First-principles data

With DFT-PBEsol, we obtain for O8Sn3Ti (#71) a unit cell volume of 282.9 Å³, a number of atoms in the cell of 24 and a volume per atom of 11.79 Å³.

Calculations on barium titanate (BaTiO3) (#194) with DFT-PBEsol yield a volume of the unit cell of 144.0 Å³, a number of formula units Z of 2 and a volume per atom of 14.40 Å³.

Calculations on Bi2OS2 (#129) with r2SCAN+rVV10 yield a volume of the unit cell of 216.8 Å³, a number of atoms in the cell of 10 and a volume per atom of 21.68 Å³.

Calculations on RhSbY (#189) with DFT (r2SCAN) yield a unit cell volume of 189.2 Å³ and a number of formula units Z of 3.